r²SCAN run on half-Heusler CoZrSb (remark: signs depend on the cell's orientation) finished: piezoelectric charge constant (d14) = -5.7 pC/N
r²SCAN+U run on NbMnO4 (I-4m2, #119) finished: absorption cross section per unit volume of a small sphere in water from 400 to 700 nm = 4.9 μm²/μm³, absorption cross section per unit volume of a small sphere in water from 700 to 1350 nm = 3.8 μm²/μm³
PET-OMat-S (machine-learned potential) run on Al3IrMg2 (P6_3/mmc, #194) finished: average volume per atom = 17 Å^3/atom
r²SCAN run on In3AgY6 (P2_1/m, #11) finished: Y 4d orbital occupancy per atom = 2.1, DOS-weighted average of E − EF over occupied Y 4d states = -1.53 eV, Ag 4d orbital occupancy per atom = 9.7, DOS-weighted average of E − EF over occupied Ag 4d states = -5.08 eV, In 5s orbital occupancy per atom = 1.2, DOS-weighted average of E − EF over occupied In 5s states = -5.74 eV
r²SCAN run on MoPd3 (I4/mmm) finished: E_form = 0.0 eV per atom
HSE run on Sc3BiNa4S8 (R-3m, #166) finished: computed Eg = 2.6 eV
TPSS run on Na2MgC2O6 (R-3m) finished: computed smallest direct gap = 3.849 eV
r²SCAN run on GaIn2Mg4 (Immm, #71) finished: ρλ figure of merit along the worst transport axis = 38.9 ×10⁻¹⁶ Ω m²